DFT results

crystal & symmetry & method & result \\
\hline
MgCd$_3$S$_2$Se$_2$ & R3m, #160 & PBEsol & conventional cell volume (hexagonal axes, 24 atoms) 492.4 Å³ \\
wurtzite HgS & P63mc & PBEsol & cell volume V (4 atoms) 102.1 Å³; volume per atom 25.52 Å³ \\